{"compound": "MgVPt14", "space_group": "P4/mmm", "method": "r²SCAN", "heat of formation [eV per atom]": -0.31}
{"compound": "tetragonal Pb5SnSe3S3", "space_group": "P4/mmm", "method": "HSE", "heat of formation [eV per atom]": -0.53}
{"compound": "VP2O7", "space_group": "C2/c", "method": "r2SCAN+U", "heat of formation [eV per atom]": -2.44}
{"compound": "Ag2In4Ni2Bi3Sb", "space_group": "C2", "method": "r2SCAN+rVV10", "heat of formation [eV per atom]": 0.09}
{"compound": "Ba7SrCaSi12O15(CN2)6N8", "space_group": "P1", "method": "PBE0", "heat of formation [eV per atom]": -1.78}
{"compound": "orthorhombic NaAuGe", "space_group": "Imm2", "method": "r²SCAN", "heat of formation [eV per atom]": -0.33}
{"compound": "tetragonal CdCo2AsP", "space_group": "I4mm", "method": "r²SCAN", "remark": "doubtful: it includes the strain energy of another functional's geometry", "heat of formation [eV per atom]": -0.12}
{"compound": "rhombohedral CdY2PbO6", "space_group": "R3", "method": "SCAN+rVV10", "heat of formation [eV per atom]": -2.54}
{"compound": "orthorhombic Y4TiSi2O9F6", "space_group": "Cmcm", "method": "r²SCAN", "heat of formation [eV per atom]": -3.85}
{"compound": "orthorhombic VFeB6", "space_group": "Pmn21", "method": "r²SCAN", "heat of formation [eV per atom]": -0.32}
{"compound": "monoclinic Cs4ZnCdSb2H2", "space_group": "Pm", "method": "AM05", "heat of formation [eV per atom]": -0.40}
{"compound": "hexagonal Ti4Ta2Ge3C4", "space_group": "P-6m2", "method": "r²SCAN", "heat of formation [eV per atom]": -0.79}